Calculated properties

Ir$_{4}$Si$_{5}$ [P2$_{1}$/m], T/K = 300 by DFT (r2SCAN) => median mean free path (MFP) of heat-conducting phonons 50 nm, median v$_{g}$ of heat-carrying phonons 2.5 km/s, τ$_{median}$ of heat-conducting phonons 20 ps
ZnInAlTe4 [I-4] by HSE06+D3 => net magnetic moment μ 0.00 μB per atom
BiRbTe$_{2}$ [R$\bar{3}$m], T/K = 300 by r²SCAN+rVV10 => wavenumber below which modes carry 50% of the heat in a polycrystal with 100 nm grains 44 1/cm, wavenumber below which modes carry 90% of the heat in a polycrystal with 100 nm grains 92 1/cm
tetragonal Sr$_{4}$As$_{2}$O (001) on a cubic ZnSe (110) substrate by r²SCAN+rVV10 => interfacial work of separation 0.70 J/m2, shortest film–substrate distance 2.28 Å, dipole-induced potential shift at the interface -1.24 eV